First-principles data

K2Hf2O5 (Pnna) by r²SCAN → electrons per atom (filled shells, K 3p) 6.0, band centre from the valence band top (filled shells, K 3p) -11.95 eV, electrons per atom (filled shells, Hf 5d) 1.7, band centre from the valence band top (filled shells, Hf 5d) -2.61 eV, electrons per atom (filled shells, O 2p) 5.0, band centre from the valence band top (filled shells, O 2p) -1.62 eV